Formula, Space group, Theory, Remark, Result
Y2O3, "P4_2/nmc, no. 137", DFT-r2SCAN, -, EST (hole) 0.90 eV; energy of the self-trapped hole level above the valence band maximum 2.23 eV
CdAsS3, "C2/m, no. 12", r2SCAN+rVV10, no self-trapped carrier was found, EST (hole) 0.00 eV
Tl2TiO3, "Pnma, no. 62", DFT-r2SCAN, no self-trapped carrier was found, EST (hole) 0.00 eV
Ga2S3, "I4cm, no. 108", DFT-r2SCAN, -, EST (hole) 0.30 eV; energy of the self-trapped hole level above the valence band maximum 0.80 eV
Na4BeGaGe4O12(OH), "P1, no. 1", DFT-r2SCAN, -, EST (hole) 1.45 eV; energy of the self-trapped hole level above the valence band maximum 2.91 eV
TiO(SO4), P212121, DFT-r2SCAN, -, EST (hole) 0.753 eV; energy of the self-trapped hole level above the valence band maximum 1.88 eV